First-principles data

Within DFT-r2SCAN, AgSeO4 (space group C2/c, monoclinic) is found to have an elastic constant C<sub>11</sub> of 58.6 GPa, an elastic constant C<sub>12</sub> of 11.3 GPa, an elastic constant C<sub>13</sub> of 17.8 GPa, an elastic constant C<sub>22</sub> of 18.6 GPa, an elastic constant C<sub>23</sub> of 18.1 GPa and an elastic constant C<sub>33</sub> of 50.0 GPa.